First-principles data

HfTi2Ni4Sb4 (space group I-42m) was studied in r2SCAN + SOC (remark: The undoped crystal's own electrons and holes change the coefficient by 10 μV/K or more up to 10¹⁸ per cm³ at 600 K and up to 10¹⁹ at 900 K, and the second set's often at heavier doping and lower temperature too. Those values, of which some even have their sign reversed, hang on the gap, and on giving electrons and holes the same relaxation time. HSE06 gives these bands a gap of 0.88 eV), where its undoped Seebeck coefficient (a, 600 K) equals 139 μV/K, its undoped Seebeck coefficient (a, 900 K) equals 4 μV/K, its undoped Seebeck coefficient (c, 600 K) equals -307 μV/K and its undoped Seebeck coefficient (c, 900 K) equals -241 μV/K.

monoclinic ordered Cd0.5Zn0.5Te0.75Se0.25 (space group C2, #5) was studied in HSE06 + SOC, where its undoped Seebeck coefficient (best conducting, 900 K) equals -515 μV/K, its undoped Seebeck coefficient (second, 900 K) equals -569 μV/K and its undoped Seebeck coefficient (third, 900 K) equals -616 μV/K.

monoclinic AuSiAs (space group C2, #5) was studied in HSE06 + SOC, where its undoped Seebeck coefficient (best conducting, 600 K) equals 193 μV/K, its undoped Seebeck coefficient (best conducting, 900 K) equals 111 μV/K, its undoped Seebeck coefficient (second, 600 K) equals 401 μV/K, its undoped Seebeck coefficient (second, 900 K) equals 275 μV/K, its undoped Seebeck coefficient (third, 600 K) equals -532 μV/K and its undoped Seebeck coefficient (third, 900 K) equals -334 μV/K.

rhombohedral CaSb2Te4 (space group R-3m, #166) was studied in r2SCAN + SOC (remark: The undoped crystal's own electrons and holes change the coefficient by 10 μV/K or more up to 10¹⁸ per cm³ at 600 K and up to 10¹⁹ at 900 K, and the second set's often at heavier doping and lower temperature too. Those values, of which some even have their sign reversed, hang on the gap, and on giving electrons and holes the same relaxation time. r2SCAN usually makes a gap too narrow. HSE06 gives these bands a gap of 0.53 eV), where its undoped Seebeck coefficient (300 K) equals -174 μV/K, its undoped Seebeck coefficient (600 K) equals -98 μV/K and its undoped Seebeck coefficient (900 K) equals -71 μV/K.

orthorhombic Ag2GeO3 (space group Cmc2_1, #36) was studied in r2SCAN + SOC (remark: The undoped crystal's own electrons and holes change the coefficient by 10 μV/K or more up to 10¹⁸ per cm³ at 300 K, up to 10²⁰ at 600 K and up to 10²⁰ at 900 K, and the second set's often at heavier doping and lower temperature too. Those values, of which some even have their sign reversed, hang on the gap, and on giving electrons and holes the same relaxation time. r2SCAN usually makes a gap too narrow. HSE06 gives these bands a gap of 1.18 eV), where its undoped Seebeck coefficient (300 K) equals -318 μV/K, its undoped Seebeck coefficient (600 K) equals -187 μV/K and its undoped Seebeck coefficient (900 K) equals -148 μV/K.

monoclinic Re2BiO6 (space group C2/c, #15) was studied in r2SCAN + SOC (remark: The undoped crystal's own electrons and holes change the coefficient by 10 μV/K or more up to 10²¹ per cm³ at 300 K, up to 10²¹ at 600 K and up to 10²¹ at 900 K, and the second set's often at heavier doping and lower temperature too. Those values, of which some even have their sign reversed, hang on the overlap, and on giving electrons and holes the same relaxation time. r2SCAN can close a real gap. HSE06 gives these bands no gap), where its undoped Seebeck coefficient (best conducting, 300 K) equals -7 μV/K, its undoped Seebeck coefficient (best conducting, 600 K) equals -5 μV/K, its undoped Seebeck coefficient (best conducting, 900 K) equals -22 μV/K, its undoped Seebeck coefficient (second, 300 K) equals -17 μV/K, its undoped Seebeck coefficient (second, 600 K) equals -24 μV/K and its undoped Seebeck coefficient (second, 900 K) equals -1 μV/K.

Within r2SCAN + SOC, stannite SnHgCu2Se4 (space group I-42m, #121) (remark: The undoped crystal's own electrons and holes change the coefficient by 10 μV/K or more up to 10¹⁹ per cm³ at 300 K, up to 10²⁰ at 600 K and up to 10²⁰ at 900 K, and the second set's often at heavier doping and lower temperature too. Those values, of which some even have their sign reversed, hang on the gap, and on giving electrons and holes the same relaxation time. r2SCAN can close a real gap) is found to have a undoped Seebeck coefficient (300 K) of -60 μV/K, a undoped Seebeck coefficient (600 K) of -75 μV/K and a undoped Seebeck coefficient (900 K) of -73 μV/K.

orthorhombic Hf3PN6 (space group Cmc2_1, #36) was studied in r2SCAN + SOC (remark: The undoped crystal's own electrons and holes change the coefficient by 10 μV/K or more up to 10²¹ per cm³ at 300 K, up to 10²¹ at 600 K and up to 10²¹ at 900 K, and the second set's often at heavier doping and lower temperature too. Those values, of which some even have their sign reversed, hang on the overlap, and on giving electrons and holes the same relaxation time. r2SCAN can close a real gap. HSE06 gives these bands no gap), where its undoped Seebeck coefficient (300 K) equals -1 μV/K, its undoped Seebeck coefficient (600 K) equals -2 μV/K and its undoped Seebeck coefficient (900 K) equals -3 μV/K.

CaAgAs (space group P-62m) was studied in r2SCAN + SOC (remark: The undoped crystal's own electrons and holes change the coefficient by 10 μV/K or more up to 10¹⁸ per cm³ at 300 K, up to 10¹⁹ at 600 K and up to 10¹⁹ at 900 K, and the second set's often at heavier doping and lower temperature too. Those values hang on the gap, and on giving electrons and holes the same relaxation time. r2SCAN usually makes a gap too narrow. HSE06 gives these bands a gap of 0.07 eV), where its undoped Seebeck coefficient (300 K) equals 37 μV/K, its undoped Seebeck coefficient (600 K) equals 32 μV/K and its undoped Seebeck coefficient (900 K) equals 26 μV/K.